DFT results

CaPt6Al12 (#166) by r2SCAN -> N(EF) 0.15 per eV per atom
Zr2Tc (Cmcm) by r2SCAN -> N(EF) 0.67 per eV per atom
Ti12NiZn3 (#123) by r2SCAN -> N(EF) 0.98 per eV per atom
Pd3Ge4 (#166) by r2SCAN -> N(EF) 0.36 per eV per atom
Heusler Rh2MnSn (#225) by r2SCAN -> N(EF) 0.29 per eV per atom
Hf2Zr3Cu3 (#71) by r2SCAN -> N(EF) 0.76 per eV per atom
VSb2 (Fddd) by r2SCAN -> N(EF) 0.36 per eV per atom
CaLaSn (#139) by r2SCAN -> N(EF) 0.29 per eV per atom
CaCu2Si (#160) by r2SCAN -> N(EF) 0.42 per eV per atom
ScHfCo2 (P4/mmm) by r2SCAN -> N(EF) 0.37 per eV per atom
La6GeAs2Se3 (#12) by r2SCAN+rVV10 -> N(EF) 0.33 per eV per atom
BaLaPdS3 (#63) by r2SCAN+rVV10 -> N(EF) 0.72 per eV per atom
HfNiIrSn (F-43m) by r2SCAN -> N(EF) 0.62 per eV per atom
Zr6TiBi2 (#189) by r2SCAN -> N(EF) 0.51 per eV per atom
Sr2TiIrO6 (#225) by r2SCAN -> N(EF) 0.27 per eV per atom
Y2MnFeGe2C (Cm) by r2SCAN -> N(EF) 0.41 per eV per atom
CuHg2GaSe4 (#82) by r2SCAN+rVV10 -> N(EF) 0.004 per eV per atom
Ti5TaC5 (C2/m) by r2SCAN -> N(EF) 0.34 per eV per atom
YSc3Mg4 (#123) by r2SCAN -> N(EF) 0.94 per eV per atom
Y3CuIn3Ge2 (#189) by r2SCAN -> N(EF) 0.41 per eV per atom
Pd5Zn3 (#65) by r2SCAN -> N(EF) 0.28 per eV per atom
Sc2Mn3 (#64) by r2SCAN -> N(EF) 0.95 per eV per atom
BaLaZn2Ge2 (#164) by r2SCAN -> N(EF) 0.53 per eV per atom
Cu3ZnFe4O12 (#204) by r2SCAN+U -> N(EF) 0.083 per eV per atom